{"formula": "filled skutterudite NaFe4Sb12", "xc": "DFT (r2SCAN)", "conventional cell volume (34 atoms) [Å³]": 783.7}
{"formula": "fluorite-type AuGa2", "xc": "DFT (PBE)", "conventional cell volume (Z = 4) [Å³]": 238.8}
{"formula": "Co2PdSiO4", "sg": "Fmm2", "xc": "DFT (r2SCAN)", "conventional cell volume (Z = 4) [Å³]": 374.6, "volume per atom [Å³]": 11.71}
{"formula": "L12 Ag3Au", "xc": "PET-OMAD-S (machine-learned potential)", "conventional cell volume [Å³]": 66.59, "number of atoms in the cell": 4}
{"formula": "B11 TiAg", "xc": "r²SCANh", "conventional cell volume (Z = 2) [Å³]": 68.36}
{"formula": "Ga2Al3P5", "sg": "R3m", "xc": "GFN1-xTB (tight binding)", "conventional cell volume (hexagonal axes) [Å³]": 654.6, "number of formula units Z": 3, "volume per atom [Å³]": 21.82}
{"formula": "MnNi7", "sg": "Fm-3m", "xc": "DFT (PBEsol)", "conventional cell volume (32 atoms) [Å³]": 339.2, "volume per atom [Å³]": 10.60}
{"formula": "Hf3SiO8", "sg": "P2/m", "xc": "DFT (PBE)", "conventional cell volume (12 atoms) [Å³]": 139.6}